crystal  space group  theory  remark  result
Sc3GaO  #194  r²SCAN  -  unit cell volume (Z = 2) 165.7 Å³
InSb2Se4Br  #12  MS2  -  unit cell volume (Z = 4) 895.0 Å³
AgCuO4  #38  GGA-PBE  -  unit cell volume 131.3 Å³; number of atoms in the cell 12
MnRhNiZn  #47  LDA  -  unit cell volume 48.15 Å³; number of formula units Z 1
NiCuAl2  #99  r²SCAN  -  unit cell volume (Z = 1) 50.76 Å³; volume per atom 12.69 Å³
Ge3Si  P-4m2  r²SCAN  -  unit cell volume 88.16 Å³; number of atoms in the cell 4
tetragonal WSi2  I4/mmm  r²SCAN  -  unit cell volume 80.52 Å³; number of atoms in the cell 6; volume per atom 13.42 Å³
Ge5Si3  #156  GFN1-xTB (tight binding)  -  unit cell volume 187.4 Å³; number of atoms in the cell 8
NaYP2S6  #2  r²SCAN  -  unit cell volume 454.4 Å³; number of formula units Z 2
Mn2PtPd  #47  SevenNet-0 (machine-learned potential)  not the ground state  unit cell volume (Z = 1) 60.91 Å³; volume per atom 15.23 Å³
PtCu2  #225  LDA  -  unit cell volume (Z = 4) 180.7 Å³
Ga3Al5N7Sb  #156  PET-MAD-S 1.6 (machine-learned potential)  -  unit cell volume 203.4 Å³; number of atoms in the cell 16
Li2In2SiSe6  #9  r2SCAN+rVV10  -  unit cell volume (Z = 4) 1107 Å³
Cs2PdF3Cl  #38  AM05  -  unit cell volume (Z = 2) 365.7 Å³; volume per atom 26.12 Å³
TaW5  #164  SevenNet-l3i5 (machine-learned potential)  -  unit cell volume 98.22 Å³; number of atoms in the cell 6
Sc3TaO7  Cmmm  MACE-MPA-0+D3(BJ) (machine-learned potential)  -  unit cell volume 260.3 Å³; number of formula units Z 2; volume per atom 11.83 Å³